First-principles data

In3P2O8 (I-43d, cubic), O vacancy (V_O), 48e site, x = 0.04, y = 0.38, z = 0.13, in the growth limit that most favours the defect by r2SCAN with HSE06 band edges (remark: further charges may be stable; From another starting structure this defect rearranged the whole cell, so a lower form exists, its energies are upper limits, and its levels may be wrong) => formation energy with Fermi level in mid gap 1.11 eV
Pa-3 PdSb2(100) on P213 CoSi(100) by r2SCAN+rVV10 => work of separation 1.89 J/m², shortest distance across 2.38 Å, contact potential 0.27 eV
Fm-3m Na2Te(111) on R-3c LaAlO3(0001) by r2SCAN+rVV10 with HSE06 band edges => valence offset (film less substrate) 2.69 eV, conduction offset (film less substrate) 0.161 eV
Zn5HgSTe3Se2 (Pm, monoclinic) by DFT (LDA) => mean electron mass 0.06 m_e
film of crystalline HfMoN2 on Al2O3, with 2 interfacial O atoms per nm² by r2SCAN with HSE06 band edges (remark: a learned potential made the glass; doubtful) => hole barrier 4.06 eV
C10H11NO3S (P-1, triclinic) by r2SCAN+rVV10 => quadrupole coupling size (S) 5.24 MHz, highest NQR line (S) 2.63 MHz
Zn8Ni4Li (I4/mmm, tetragonal), (100) facet, spin polarisation off by DFT-r2SCAN => surface energy 1.3 J/m2
ZnNiSc2 (P4/mmm, tetragonal) by DFT-r2SCAN => energy of formation -0.5 eV/atom
Mn6MgSr8O20 (P1, triclinic) by r2SCAN+U => computed band gap 1.7 eV
HgCd4Te5 (R3m, rhombohedral), sheared by +4.5% between the [11-20] and [0001] axes by Stillinger-Weber (force field) => lowest optical phonon at the zone centre (negative if imaginary) 26.27 cm⁻¹
ZnRh3 (R-3m, rhombohedral), In on the Zn site (In_Zn) (site 2 of 2), 1 out of 9 by DFT (LDA) => density of states within about 0.4 eV of the Fermi level 1.194 states/eV per atom
YSeI (Pmmn, orthorhombic) by r2SCAN+D3(BJ) => energy of formation -2.1 eV/atom
GaIr3V2 (P4/mmm, tetragonal) by DFT-r2SCAN => resistivity times mean free path along worst axis 15.2 ×10⁻¹⁶ Ω m²
Bi4Te5Se (C2/m, monoclinic), mobile holes (h⁺) by HSE06+SOC => Seebeck coefficient at 900 K (doping 1e+18 per cm³) -44 μV/K, Seebeck coefficient at 900 K (doping 1e+19 per cm³) -43 μV/K, Seebeck coefficient at 900 K (doping 1e+20 per cm³) -37 μV/K, Seebeck coefficient at 900 K (doping 1e+21 per cm³) 24 μV/K
AlGaPt6Ba2 (R-3m, rhombohedral) by DFT-r2SCAN => resistivity times mean free path along worst axis 186 ×10⁻¹⁶ Ω m²
Li4As2O7 (P-1), at 300 K by DFT-r2SCAN => lattice thermal conductivity (a) 7.3 W/(m K), lattice thermal conductivity (b) 7.0 W/(m K), lattice thermal conductivity (c) 6.5 W/(m K)
CdCs2GeTe4 (I-42m, tetragonal) by r2SCAN+rVV10 => density 5.28 g/cm³, energy above competing phases -2 meV/atom, cohesive energy 2.88 eV/atom
Ba2CaIn2Bi4 (C2/m) by r2SCAN+rVV10 => mean Bader basin volume (Ba) 30.1 Å³, mean Bader basin volume (Ca) 15.6 Å³, mean Bader basin volume (In) 27.2 Å³, mean Bader basin volume (Bi) 45.6 Å³
Mg6CrVO8 (P4/mmm), (001) surface, ending in Mg2O2 over MgVO2 and, on the other side, ending in MgCrO2 over Mg2O2 by DFT-r2SCAN => mean surface energy 0.75 J/m², mean tensile surface stress averaged over directions 5.1 N/m
Al7InBa2 (P-4m2, tetragonal) by DFT-r2SCAN => bulk modulus 52 GPa
rutile vanadium dioxide, sheared by +2.25% between the [110] and [001] axes by DFT-r2SCAN => mean distance to the nearest neighbour 1.903 Å, shortest distance from V to its first shell of neighbours 1.896 Å, longest distance from V to its first shell of neighbours 1.929 Å
CrBiS2 (P21/m, monoclinic) by r2SCAN+rVV10 => electrons per atom (filled shells, Bi 6s) 1.9, band centre from the Fermi level (filled shells, Bi 6s) -10.96 eV, electrons per atom (filled shells, Bi 6p) 2.7, band centre from the Fermi level (filled shells, Bi 6p) -3.27 eV, electrons per atom (filled shells, Cr 3d) 4.7, band centre from the Fermi level (filled shells, Cr 3d) -2.84 eV
Al5GaSbAs5 (P3m1, trigonal) by DFT-r2SCAN => volume 24 Å³/atom
ICl3 (iodine trichloride) (P-1, triclinic) by r2SCAN+rVV10 => nearest neighbours (I–Cl) 2.37 Å